Simulation summary

PBEsol predicts that the (100) surface plane of Zr2Ni2Ag in P4/mbm (10.5 Å film) has a specific surface energy of 2.10 J/m2.
PET-OMat-S (machine-learned potential) predicts that YFe2 in Fd-3m has a volume of 15.8 Å³/atom.
r²SCAN gives FePd2 in Fddd an enthalpy of formation of -0.11 eV/atom.
r2SCAN+U+rVV10 predicts that V3O7 in Pmmn has a bulk modulus B of 74 GPa.